| Compound | Space group | Functional | Result |
|---|---|---|---|
| LaNi2ZnAl4 | Immm | DFT (r2SCAN) | magnitude of the Ni quadrupole coupling constant 7.49 MHz; highest nuclear quadrupole resonance frequency of nickel 3.82 MHz; principal component of the electric field gradient at the zinc site -8.87 ×10²¹ V/m²; asymmetry parameter of the electric field gradient at Zn 0.10; magnitude of the Zn quadrupole coupling constant 26.2 MHz; highest nuclear quadrupole resonance frequency of zinc 7.83 MHz |
| SrCaAu4In2 | R-3m | DFT (r2SCAN) | magnitude of the Ca quadrupole coupling constant 0.751 MHz; highest nuclear quadrupole resonance frequency of calcium 0.161 MHz; principal component of the electric field gradient at the indium site 14.3 ×10²¹ V/m²; asymmetry parameter of the electric field gradient at In 0.00; magnitude of the In quadrupole coupling constant 267 MHz; highest nuclear quadrupole resonance frequency of indium 44.4 MHz |